According to DFT-r2SCAN, CePtGe [Pmmn] has an energy above the convex hull of 0.0 meV/atom, an atomisation energy per atom of 5.68 eV/atom, a D(E_F) of 0.78 per eV per atom, an unrenormalized Sommerfeld coefficient γ_0 of 5.55 mJ/(mol K²), a theoretical density of 10.82 g/cc and a formation energy per atom including spin-orbit coupling of -1.158 eV/atom.
According to r²SCAN+rVV10, Sr3Bi2 [R-3] has an energy above the convex hull of 0.0 meV/atom, an atomisation energy per atom of 3.30 eV/atom, a D(E_F) of 0.003 per eV per atom, an unrenormalized Sommerfeld coefficient γ_0 of 0.035 mJ/(mol K²), a theoretical density of 5.69 g/cc and a formation energy per atom including spin-orbit coupling of -1.096 eV/atom.